{"compound": "Sr3Al2SnSi", "space_group": "Imm2, no. 44", "system": "119Sn Mössbauer resonance", "method": "DFT-r2SCAN", "isomer shift against CaSnO3 or SnO2 (Sn) [mm/s]": 1.81, "quadrupole splitting (Sn) [mm/s]": 0.29, "field gradient Vzz (Sn) [×10²¹ V/m²]": -3.40, "field gradient's asymmetry (Sn)": 0.41}
{"compound": "YMgGa3", "space_group": "I-4m2, no. 119", "method": "DFT-r2SCAN", "states at the Fermi level per eV per atom of its element (Y 4d)": 1.00, "states at the Fermi level per eV per atom of its element (Ga 4s)": 0.13, "states at the Fermi level per eV per atom of its element (Ga 4p)": 0.28}
{"compound": "ScIrZn4", "space_group": "F-43m", "method": "DFT-r2SCAN", "electron effective mass [electron masses]": 1.30}
{"compound": "Sc4MoAl3", "space_group": "Fmmm", "method": "MVS", "remark": "doubtful: the average over energy may be far from the value at the Fermi level itself, and can even change the other way", "density of states within about 0.4 eV of the Fermi level [states/eV per atom]": 0.594}
{"compound": "Ba2SnSb2", "space_group": "Immm", "method": "r²SCAN+rVV10", "bulk modulus [GPa]": 39}
{"compound": "Y4Mg3Ru2", "space_group": "P2/m, no. 10", "method": "DFT-r2SCAN", "formation energy [eV per atom]": -0.20}
{"compound": "Ca3Ni2Si4O14", "space_group": "C2/c", "method": "DFT-HSE06", "calculated least direct gap [eV]": 2.75}
{"compound": "BaPt2S3 (100)", "space_group": "P4_12_12, no. 92", "system": "outermost layer Pt, subsurface S, from the bulk band edges", "method": "DFT-HSE06", "surface ionization energy [eV]": 4.93}
{"compound": "HfZrRu", "space_group": "I4mm, no. 107", "method": "DFT-r2SCAN", "interband ε2 (3 eV)": 21, "interband ε2 (5 eV)": 9.2}
{"compound": "Mg8Pt2Bi3", "space_group": "Cmmm", "system": "(110) surface, 15.3 Å film", "method": "DFT-HSE06", "calculated band gap [eV]": 0.00}
{"compound": "Sc5PS4", "space_group": "Immm, no. 71", "method": "DFT-r2SCAN", "field gradient Vzz (P) [×10²¹ V/m²]": 0.52, "field gradient's asymmetry (P)": 0.49}
{"compound": "Pb2O(OH)I", "space_group": "C2/m", "system": "holes", "method": "r²SCAN+SOC", "Seebeck coefficient at 300 K (doping 1e+18 per cm³) [μV/K]": 640, "Seebeck coefficient at 300 K (doping 1e+19 per cm³) [μV/K]": 442, "Seebeck coefficient at 300 K (doping 1e+20 per cm³) [μV/K]": 245, "Seebeck coefficient at 300 K (doping 1e+21 per cm³) [μV/K]": 71}